* Y4AuTeSe2 (space group P2/m): r²SCAN+rVV10 unscreened plasma energy of free electrons 3.01 eV, least unscreened plasma energy over polarisations 2.48 eV, lowest plasmon 15.27 eV, sunlight absorbed by an opaque piece 54 %, daylight through a 10 nm film 49 %, width of hyperbolic range 0.00 eV
* Al3NdNi2 (space group P6/mmm): DFT-r2SCAN unscreened plasma energy of free electrons 4.74 eV, least unscreened plasma energy over polarisations 4.55 eV, lowest plasmon 15.31 eV, sunlight absorbed by an opaque piece 45 %, daylight through a 10 nm film 28 %, width of hyperbolic range 0.00 eV
* NiPdSc2 (space group P4/mmm): DFT-r2SCAN unscreened plasma energy of free electrons 6.26 eV, lowest plasmon 12.01 eV, plasmonic quality −ε1/ε2 at 633 nm 0.32, sunlight absorbed by an opaque piece 39 %, daylight through a 10 nm film 49 %, width of hyperbolic range 0.00 eV
* Mg3In12Bi (space group P4/mmm): DFT-r2SCAN unscreened plasma energy of free electrons 6.95 eV, least unscreened plasma energy over polarisations 6.16 eV, lowest plasmon 11.27 eV, plasmonic quality −ε1/ε2 at 633 nm 2.4, sunlight absorbed by an opaque piece 11 %, daylight through a 10 nm film 14 %
* Pt6TaV (space group P4/mmm): DFT-r2SCAN unscreened plasma energy of free electrons 2.65 eV, least unscreened plasma energy over polarisations 2.48 eV, sunlight absorbed by an opaque piece 41 %, daylight through a 10 nm film 12 %, width of hyperbolic range 0.00 eV, mean interband ε2 from 800 to 2500 nm 36
* CoFe2Si (space group Pmmm): DFT-r2SCAN unscreened plasma energy of free electrons 4.60 eV, least unscreened plasma energy over polarisations 4.47 eV, lowest plasmon 19.73 eV, sunlight absorbed by an opaque piece 42 %, daylight through a 10 nm film 24 %, width of hyperbolic range 0.00 eV
* La2Cu6P5 (space group I4/mmm): DFT-r2SCAN unscreened plasma energy of free electrons 3.73 eV, least unscreened plasma energy over polarisations 3.67 eV, lowest plasmon 15.67 eV, sunlight absorbed by an opaque piece 48 %, daylight through a 10 nm film 42 %, width of hyperbolic range 0.00 eV
* Ga5Ni2Sc5 (space group C2/m): DFT-r2SCAN unscreened plasma energy of free electrons 2.55 eV, lowest plasmon 14.38 eV, sunlight absorbed by an opaque piece 46 %, daylight through a 10 nm film 23 %, width of hyperbolic range 0.00 eV, mean interband ε2 from 800 to 2500 nm 31